DFT results

Sc2O3 (scandium oxide) (C2/m), +3.6% shear strain between [001] and [010] by SOGGA11 (remark: doubtful) => average electron effective mass 3.04 m0
ordered CdTe0.5S0.5 (I-42d) by r2SCAN+rVV10 => average electron effective mass 0.12 m0